DFT results

| Formula | Symmetry | Functional | Remark | Result |
|---|---|---|---|---|
| Ir(111)–monolayer BiOCl interface | - | r2SCAN+rVV10 with HSE06 band edges | this method failed a lab check: a barrier's change between two contacts, against spectra | hole barrier 3.29 eV |
| CrIr2V3O12 | Cmm2 | r2SCAN+U | - | bulk modulus 258 GPa |